First-principles data

At the r²SCAN level, TiCr2Ag2Se6 (#162) shows a mean electron effective mass of 1.80 m_e.
According to r²SCAN, NpO3 (#140) has a mean electron effective mass of 2.00 m_e.